Computed values

- orthorhombic MnFe₄ (Fmmm): MEAM (force field) unit-cell volume (Z = 4) 236.6 Å³
- L12 YbIn₃: PBE+D3 unit-cell volume 96.12 Å³, number of formula units Z 1
- monoclinic Tl₂Fe₃O₃(AsO₄)₂ (C2): DFT (r2SCAN) unit-cell volume (36 atoms) 604.4 Å³
- trigonal GaScN₂ (P3m1): SevenNet-0+D3(BJ) (machine-learned potential) unit-cell volume 51.80 Å³, number of formula units Z 1